C32H28F6N8O4Zn in P-1, Cl on F's site, site 2i at 0.5 1.0 0.66
functional: r2SCAN+rVV10 with HSE06 band edges
zero phonon line (hole capture at charge -1): 4.28 eV

Sc2Se2S in #12, F_Se
functional: r2SCAN with HSE06 band edges
transition level above valence band (+1/0): 1.52 eV
transition level below conduction band (+1/0): 0.01 eV